formula & space group & case & method & remark & result \\
\hline
Ta$_{2}$Hf$_{2}$S$_{3}$Se$_{5}$ & Pm & - & rev-vdW-DF2 & - & formation energy -1.19 eV/atom \\
Bi(0001) on LaScO3(100) (orthorhombic perovskite structure) & - & - & r²SCAN+rVV10 & this method failed a lab check: a work of adhesion's change between two substrates & work of separation 0.42 J/m²; work of adhesion (at most twice the metal's surface energy) 0.42 J/m²; contact angle 70 degrees \\
BaIr4Ga6 & P-6m2 & - & r²SCAN & - & absorption of a small sphere in water (400 to 700 nm) 17 μm²/μm³; absorption of a small sphere in water (700 to 1350 nm) 4.0 μm²/μm³ \\
Li2Mn(SO4)2 & P21/c & - & r²SCAN+U and HSE06 & - & static dielectric constant 6.3 \\
Bi$_{2}$FeNaO$_{6}$ & R3 & - & GGA-PBEsol & - & volume 13.5 Å³/atom \\
majindeite (Mo$_{3}$Mg$_{2}$O$_{8}$) & - & nitrogen replacing oxygen (NO), Wyckoff 2a (0, 0, 0.05), at the chemical potential limit that most favors the defect & r²SCAN with HSE06 band edges & - & formation energy with Fermi level at valence band top (charge -1) 2.78 eV \\
BeNaB$_{3}$O$_{6}$ & Pna2$_{1}$ & - & r²SCAN & - & energy above hull 9 meV/atom; cohesive energy 6.31 eV/atom; density 2.25 g/cm³ \\
Al$_{2}$CuRhLa & P4/nmm & - & r²SCAN & - & field gradient Vzz (Cu) 0.60 ×10²¹ V/m²; field gradient's asymmetry (Cu) 0.00; quadrupole coupling size (Cu) 3.17 MHz; highest NQR line (Cu) 1.59 MHz \\
sodalite-type Al$_{6}$Ca$_{4}$O$_{12}$S & I$\bar{4}$3m & - & HSE & - & calculated least direct gap 4.99 eV \\
Rb3In2Bi3 & Cmcm & - & r²SCAN+rVV10 & - & transmittance of daylight through a film 10 nm thick 32 %; plasmonic quality −ε1/ε2 at 1550 nm 0.00; reflectance at 1550 nm 36 %; contrast of the reflectance between polarisations at 1550 nm 3 points \\
MnNbO3F & P21/m & - & r²SCAN+U & - & electron effective mass 3.10 m_e \\
YSm$_{3}$O$_{4}$Br$_{4}$ & I4mm & - & GGA-PBEsol & - & density of states within about 0.4 eV of the Fermi level 1.604 states/eV per atom; spin polarisation near the Fermi level 100 %; largest spin moment on one atom 4.956 μB; energy of mixing from SmOBr and YOBr in the P4/nmm structure 11.57 meV/atom \\
Ga$_{2}$CdGeO$_{6}$ & P$\bar{3}$m1 & - & SevenNet-l3i5+D3(BJ) (machine-learned potential) & - & volume 12.0 Å³/atom \\
C6H13N3O2S & P-1 & - & r²SCAN+rVV10 & - & distance to the next valence band 0.08 eV \\
ThAg5 & F-43m & - & r²SCAN & - & colour CIELAB (L*) 81; colour CIELAB (a*) -1; colour CIELAB (b*) 3; colour CIELAB (C*) 3 \\
CuNiZrTe3 & C2/m & - & HSE & - & sizes of the largest moments within atomic spheres (Ni) 0.91 μB \\
AlGa$_{6}$N$_{2}$Sb$_{5}$ & Cm & - & LDA & - & density of states within about 0.4 eV of the Fermi level 0.115 states/eV per atom \\
BaHI$_{3}$O$_{9}$ & P2$_{1}$/c & hydrogen vacancy (VH) & r²SCAN with HSE06 band edges & - & emission width at 300 K (electron capture at charge 0) 0.72 eV \\
Ga$_{2}$Mn$_{2}$Ge & C2/m & (11$\bar{2}$) surface plane & r²SCAN & - & work function 4.46 eV \\
TaSiSe & P4/nmm & - & r²SCAN+rVV10 & - & interband ε2 (3 eV) 13; interband ε2 (5 eV) 11 \\
gamma-ZrH & P42/mmc & - & r²SCAN & - & mean Bader basin volume (Zr) 19.2 Å³; mean Bader basin volume (H) 6.9 Å³ \\
P-3m1 TiTe2(0001) on Im-3m V(110) & - & - & r²SCAN+rVV10 & - & work of separation 1.98 J/m²; shortest distance across 2.64 Å; contact potential 0.0569 eV \\
V$_{2}$Mg$_{2}$BaO$_{8}$ & R$\bar{3}$ & - & r²SCAN & - & isochoric specific heat at 298 K 0.572 J/(g K) \\
thortveitite (Sc2Si2O7) & C2/m & Re substituting for Sc, 1 in 8 & GGA-PBEsol & - & net spin moment of the cell 2 μB \\